compound	symmetry	theory	mean distance from S to its 6 nearest neighbours [Å]
monoclinic BiIn2LaS4	P2/m	r²SCAN	3.042